Simulation summary

BiScTe3 (R3m, No. 160), N substitutional on Te, Wyck. 3a, frac. coords. 0 0 0.82 / HSE06 / transition level above valence band (0/-1) 0.00 eV / transition level below conduction band (0/-1) 1.29 eV